Calculated properties

## A-type Am<sub>2</sub>O<sub>3</sub>
HSE06 results
computed minimum direct band gap: 2.55 eV

## Sr<sub>2</sub>MgGa<sub>3</sub>Ge<sub>4</sub> in P-4m2
r2SCAN results
worst-axis ρ<sub>0λ</sub>: 107 ×10⁻¹⁶ Ω m²

## Y<sub>4</sub>As<sub>3</sub>N in Pm-3m
PBEsol results
elastic-constant Debye temperature T<sub>D</sub>: 395.0 K

## AgSbS<sub>2</sub> in P2<sub>1</sub>/m
r2SCAN results
r2SCAN band gap without spin-orbit coupling: 1.03 eV
measured: AgSbS2 (phase not stated): band gap = 1.73 eV

## Bi<sub>3</sub>InSe<sub>6</sub> in Cmc2<sub>1</sub>
r2SCAN+rVV10 results
remark: without LO-TO splitting
highest phonon wavenumber at q = 0 (without LO–TO splitting): 229 cm^-1

## Ba8BiP4 in C2/m
r2SCAN+rVV10 results
C44: 5.2 GPa
C55: 5.6 GPa
C15: 1.2 GPa
C25: 0.6 GPa
C35: 1.8 GPa

## SnGe7Te8 in R3m
r2SCAN with spin–orbit coupling results
remark: The undoped crystal's own electrons and holes change the coefficient by 10 μV/K or more up to 10¹⁸ per cm³ at 600 K and up to 10¹⁹ at 900 K, and the second set's often at heavier doping and lower temperature too. Those values hang on the gap, and on giving electrons and holes the same relaxation time. r2SCAN usually makes a gap too narrow. HSE06 gives these bands a gap of 0.53 eV
intrinsic a-axis thermopower at 300 K: 350 μV K⁻¹
intrinsic a-axis thermopower at 600 K: 209 μV K⁻¹
intrinsic a-axis thermopower at 900 K: 129 μV K⁻¹
Seebeck tensor component S<sub>cc</sub> at 300 K without doping: -136 μV K⁻¹
Seebeck tensor component S<sub>cc</sub> at 600 K without doping: -91 μV K⁻¹
Seebeck tensor component S<sub>cc</sub> at 900 K without doping: -57 μV K⁻¹

## RhAs2 in P21/c
r2SCAN results
electronic dielectric constant: 24.7
ionic permittivity: 7.42
refr. index: 4.97
optical birefringence: 0.382
normal-incidence reflectance below the band gap: 0.442
α<sub>e</sub>: 11.1 Å³ per formula unit

## Sc-for-Ni substitution at the NiSi/Si interface, NiSi(100) ∥ Si(111), 1.3×10¹⁴ per cm²
HSE06 results
remark: another sort of site lies lower; an idealized interface; the same calculation in r2SCAN failed its lab check
change in electron barrier height upon doping: 0.08 eV

## Sr<sub>4</sub>As<sub>2</sub>O in I4/mmm, O-on-As antisite defect (O<sub>As</sub>), in the growth that favours it most
r2SCAN+rVV10 with HSE06 band edges results
energy of formation for net charge 0 with the electron chemical potential at the VBM: 1.85 eV
energy of formation for net charge -1 with the electron chemical potential at the VBM: 3.69 eV
energy of formation for net charge -2 with the electron chemical potential at the VBM: 6.00 eV

## Y<sub>3</sub>RhO<sub>6</sub> in R-3
r2SCAN results
average atomic basin volume of yttrium from Bader analysis: 12.7 Å3
average atomic basin volume of rhodium from Bader analysis: 12.5 Å3
average atomic basin volume of oxygen from Bader analysis: 14.3 Å3

## Ag2ZrTeO6 in R-3
r2SCAN results
Pugh ratio (K/G): 2.39
longitudinal sound velocity: 6.21 km s⁻¹
shear-wave speed c<sub>s</sub>: 3.22 km s⁻¹
average sound velocity: 3.60 km s⁻¹
θ<sub>Debye</sub>: 465 K
κ<sub>min</sub>: 1.3 W/m-K

## MnSb<sub>2</sub>F<sub>12</sub>(011) surface in P-1, F-terminated, with F and F beneath
r2SCAN+U+rVV10 results
filled surface-state position with respect to the VB maximum: 0.17 eV
direction-averaged surface stress (tensile positive): 0.0 N/m

## La3PbN2 in I4/mmm, on the lattice of La3SnN2
M06-SX results
computed bandgap energy: 0.0 eV

## Na<sub>3</sub>Nd<sub>2</sub>SmTe<sub>6</sub> in C2/m
HSE06 results
remark: 4f levels left out
computed minimum direct band gap: 2.28 eV
computed E<sub>g</sub> (with SOC): 1.42 eV
computed minimum vertical band gap in the presence of SOC: 2.15 eV

## ScFBrI in R3m
vdW-DF-cx results
computed bandgap energy: 1.6 eV